Calculated properties

Formula	Space group	Functional	Result
PdTl₂Cl₄	#123	r2SCAN+rVV10	shear modulus 9.3 GPa; tensile modulus 24.1 GPa; Poisson's ratio ν 0.29; volumetric mass density 5.26 g/cm^3; modulus of hydrostatic compression 19.5 GPa; elastic anisotropy index Aᵁ 0.39
Ta₄CP₂	#189	r²SCAN	formation energy per atom -0.8 eV per atom
CaSr₄F₁₀	#87	r²SCAN	nearest-neighbour bond length d(Ca–F) 2.40 Å; nearest-neighbour bond length d(Sr–F) 2.49 Å
Ga₂Cu₂ScY	#164	r²SCAN	maximum ρλ over the transport axes 18.2 ×10⁻¹⁶ Ω m²